Computed values

LaSiTe3 (P21/c) was studied in r2SCAN+rVV10, where its formation enthalpy equals -1.02 eV atom⁻¹. Within r²SCAN, WCr2 (Fmmm) is found to have an electronic DOS in a window of about ±0.4 eV centered on the Fermi energy of 0.622 states/eV per atom.